DFT results

Mg₃SeS₂ (Immm), Mgᵢ center / DFT-HSE06 (remark: further charges may be stable) / charge-state transition level (+/2+) referenced to the VBM: 2.91 eV / charge-state transition level (+/2+) under the CBM: 0.32 eV
α-Al2O3 (R-3c), interstitial Ni / DFT-HSE06 / charge-state transition level (2-/0) referenced to the VBM: 7.39 eV / charge-state transition level (2-/0) under the CBM: 0.71 eV